[r2SCAN] SrIr2P2 (#154), absolute temperature 600 K: median phonon mean free path for heat conduction = 29 nm, median group velocity of heat-carrying phonons = 2.3 km/s, median phonon scattering time for heat-carrying modes = 12 ps
[r2SCAN] CuHg2AlS4 (#82), absolute temperature 300 K: median phonon mean free path for heat conduction = 51 nm, median group velocity of heat-carrying phonons = 1.7 km/s, median phonon scattering time for heat-carrying modes = 22 ps
[r2SCAN] Sc2SeS2 (#71), absolute temperature 300 K: median phonon mean free path for heat conduction = 39 nm, median group velocity of heat-carrying phonons = 2.9 km/s, median phonon scattering time for heat-carrying modes = 14 ps
[r2SCAN+rVV10] Al2SnTe (I-42d), at 300 K: median phonon mean free path for heat conduction = 250 nm, median group velocity of heat-carrying phonons = 2.3 km/s, median phonon scattering time for heat-carrying modes = 100 ps
[r2SCAN+U] BaGdFe2O5 (#51), absolute temperature 300 K: median phonon mean free path for heat conduction = 21 nm, median group velocity of heat-carrying phonons = 2.7 km/s, median phonon scattering time for heat-carrying modes = 8.3 ps
[r2SCAN] LiNdGeO4 (Pbcn), at 600 K: median phonon mean free path for heat conduction = 14 nm, median group velocity of heat-carrying phonons = 3.1 km/s, median phonon scattering time for heat-carrying modes = 3.7 ps
[r2SCAN] BaPr2CoS5 (I4/mcm), at 600 K: median phonon mean free path for heat conduction = 8.8 nm, median group velocity of heat-carrying phonons = 2.4 km/s, median phonon scattering time for heat-carrying modes = 3.3 ps
[r2SCAN+rVV10] stannous sulfide (#19), absolute temperature 300 K: median phonon mean free path for heat conduction = 26 nm, median group velocity of heat-carrying phonons = 1.6 km/s, median phonon scattering time for heat-carrying modes = 16 ps
[r2SCAN] InIrO4 (#14), absolute temperature 600 K: median phonon mean free path for heat conduction = 21 nm, median group velocity of heat-carrying phonons = 3.0 km/s, median phonon scattering time for heat-carrying modes = 6.4 ps
[r2SCAN] Mn2GeSe4 (Pnma), at 600 K: median phonon mean free path for heat conduction = 11 nm, median group velocity of heat-carrying phonons = 2.0 km/s, median phonon scattering time for heat-carrying modes = 4.4 ps
[r2SCAN] HoIrGe2 (#71), absolute temperature 300 K: median phonon mean free path for heat conduction = 57 nm, median group velocity of heat-carrying phonons = 2.0 km/s, median phonon scattering time for heat-carrying modes = 25 ps
[r2SCAN] Ca2SeS (#123), absolute temperature 300 K: median phonon mean free path for heat conduction = 34 nm, median group velocity of heat-carrying phonons = 2.8 km/s, median phonon scattering time for heat-carrying modes = 13 ps
[r2SCAN+rVV10] CdIn4P4Se (#160), absolute temperature 300 K: median phonon mean free path for heat conduction = 99 nm, median group velocity of heat-carrying phonons = 2.0 km/s, median phonon scattering time for heat-carrying modes = 51 ps
[r2SCAN+U] ZnCo2O4 (Fd-3m), at 300 K: median phonon mean free path for heat conduction = 260 nm, median group velocity of heat-carrying phonons = 3.9 km/s, median phonon scattering time for heat-carrying modes = 46 ps
[r2SCAN] samarium oxide fluoride (#62), absolute temperature 300 K: median phonon mean free path for heat conduction = 5.2 nm, median group velocity of heat-carrying phonons = 2.2 km/s, median phonon scattering time for heat-carrying modes = 2.2 ps
[r2SCAN] AuOF (R-3), at 300 K: median phonon mean free path for heat conduction = 68 nm, median group velocity of heat-carrying phonons = 2.0 km/s, median phonon scattering time for heat-carrying modes = 26 ps